Computed values

Crystal & Space group & Theory & Result \\
\hline
TlSe-type GaInTe₂ & I4/mcm, No. 140 & optB88-vdW & unit cell volume (16 atoms) 493.5 Å³ \\
HfS₄Zr & P-4m2, No. 115 & SevenNet-0 (machine-learned potential) & unit cell volume 123.6 Å³; number of formula units Z 1; volume per atom 20.60 Å³ \\
Fe₅LuMo₃Ni₄ & Cm, No. 8 & PBE & unit cell volume (Z = 2) 342.2 Å³ \\
Cs2Zn2B2AsP3O16 & P1 & LDA & unit cell volume 360.8 Å³; number of atoms in the cell 26 \\
MgZnSi2Sb4 & I-4 & r2SCAN & unit cell volume 459.5 Å³; number of atoms in the cell 16; volume per atom 28.72 Å³ \\
Cd₄Se₂SnTe₃ & Imm2, No. 44 & PET-OMAD-S (machine-learned potential) & unit cell volume (20 atoms) 515.8 Å³ \\
CdHfN₂ & P3m1, No. 156 & PBEsol & unit cell volume (Z = 1) 53.67 Å³ \\
thenardite (sodium sulfate) & - & PBEsol & unit cell volume 710.1 Å³; number of formula units Z 8 \\
beta-tungsten diphosphide & - & r2SCAN & unit cell volume (12 atoms) 177.4 Å³; volume per atom 14.78 Å³ \\
potassium hexafluoronickelate(IV) & Fm-3m, No. 225 & LDA & unit cell volume 465.3 Å³; number of atoms in the cell 36 \\
AlO₈VZn₄ & P2/m, No. 10 & MACE-MPA-0 (machine-learned potential) & unit cell volume 148.9 Å³; number of formula units Z 1 \\
Cd8S6SeTe & R3m & r2SCAN & unit cell volume (hexagonal axes) 1292 Å³; number of formula units Z 3 \\
AlIn₂Se₄ & I-4, No. 82 & MS-PBEl & unit cell volume (Z = 2) 427.8 Å³ \\
La4H8Br3Cl & Pm & r2SCAN+D3(BJ) & unit cell volume 291.9 Å³; number of formula units Z 1 \\
FeGa₂ & Pmmm, No. 47 & BLYP & unit cell volume 49.61 Å³; number of formula units Z 1; volume per atom 16.54 Å³ \\
ZnRhO3 & C2/m & r2SCAN & unit cell volume 223.8 Å³; number of formula units Z 4 \\
triclinic CuWO4 & P-1 & PET-OMat-S (machine-learned potential) & unit cell volume (12 atoms) 141.8 Å³ \\
Tm2CdS4 & Fd-3m & HSE06 & unit cell volume (Z = 8) 1379 Å³; volume per atom 24.62 Å³ \\
As₄SiTe₇ & P-3m1, No. 164 & r2SCAN+rVV10 & unit cell volume (12 atoms) 329.5 Å³ \\
C₄SiTl₄ & P6₃mc, No. 186 & r2SCAN & unit cell volume (Z = 2) 313.3 Å³; volume per atom 17.41 Å³ \\
Co₂In₂Sr & I4/mmm, No. 139 & SevenNet-0 (machine-learned potential) & unit cell volume 216.3 Å³; number of formula units Z 2; volume per atom 21.63 Å³ \\
Bi₁₇O₃₆RhY₆ & P1, No. 1 & r2SCAN & unit cell volume (60 atoms) 1020 Å³ \\
antifluorite sodium telluride & - & r2SCAN+rVV10 & unit cell volume (Z = 4) 379.3 Å³; volume per atom 31.61 Å³ \\
HfVTiN3 & P3m1 & PBEsol & unit cell volume 58.38 Å³; number of formula units Z 1 \\